{"formula": "ScNaSSe", "sg": "R3m", "xc": "GAM", "remark": "without LO-TO splitting", "top zone-centre optical mode [cm⁻¹]": 305}